Computed values

| compound | symmetry | theory | result |
|---|---|---|---|
| AgSnSbSe$_3$ | P2$_1$/m | r2SCAN+rVV10 | average Ag Bader charge 0.24 e; average Sn Bader charge 0.93 e; average Sb Bader charge 0.99 e; average Se Bader charge -0.72 e |
| Sr2Pd3PtBi4 | P-4m2 | r2SCAN+rVV10 | average Sr Bader charge 1.44 e; average Pd Bader charge -0.68 e; average Pt Bader charge -1.00 e; average Bi Bader charge 0.04 e |
| Zr$_2$ZnC | R$\bar{3}$m | r2SCAN | average Zr Bader charge 1.60 e; average Zn Bader charge -1.04 e; average C Bader charge -2.16 e |
| Y$_5$Zn$_2$In | I4/mcm | r2SCAN | average Y Bader charge 1.33 e; average Zn Bader charge -2.02 e; average In Bader charge -2.51 e |
| CaTaRh$_2$ | P4/mmm | r2SCAN | average Ca Bader charge 1.29 e; average Ta Bader charge 1.47 e; average Rh Bader charge -1.38 e |
| NaIn(AsO$_4$)F | C2/c | r2SCAN | average Na Bader charge 0.90 e; average In Bader charge 2.12 e; average As Bader charge 2.85 e; average O Bader charge -1.27 e; average F Bader charge -0.79 e |
| Y$_3$PdAl$_5$ | P$\bar{6}$2m | r2SCAN | average Y Bader charge 1.52 e; average Pd Bader charge -2.56 e; average Al Bader charge -0.40 e |
| MgTi$_2$Pd$_8$ | C2/m | r2SCAN | average Mg Bader charge 1.61 e; average Ti Bader charge 1.56 e; average Pd Bader charge -0.59 e |
| NaEuB$_{12}$ | Fm$\bar{3}$m | r2SCAN | average Na Bader charge 0.89 e; average Eu Bader charge 1.72 e; average B Bader charge -0.22 e |
| Fe$_3$Ni$_6$Zn | P2$_1$/m | r2SCAN | average Fe Bader charge 0.37 e; average Ni Bader charge -0.23 e; average Zn Bader charge 0.25 e |
| La$_4$SnPS$_2$ | P2/m | r2SCAN+rVV10 | average La Bader charge 1.61 e; average Sn Bader charge -1.69 e; average P Bader charge -1.81 e; average S Bader charge -1.47 e |
| ordered Hf$_{1.5}$Zr$_{0.5}$Mn | P4/mmm | r2SCAN | average Hf Bader charge 0.38 e; average Zr Bader charge 0.37 e; average Mn Bader charge -0.76 e |
| Sr2Zn4Ga3Ge | P-4m2 | r2SCAN | average Sr Bader charge 1.37 e; average Zn Bader charge -0.21 e; average Ga Bader charge -0.44 e; average Ge Bader charge -0.60 e |
| Y$_3$Al$_5$ | Pnma | r2SCAN | average Y Bader charge 1.46 e; average Al Bader charge -0.88 e |
| Ba$_4$SrIr | C2/m | r2SCAN | average Ba Bader charge 0.65 e; average Sr Bader charge -0.74 e; average Ir Bader charge -1.84 e |
| NbSeS | R3m | r2SCAN+rVV10 | average Nb Bader charge 1.63 e; average Se Bader charge -0.72 e; average S Bader charge -0.91 e |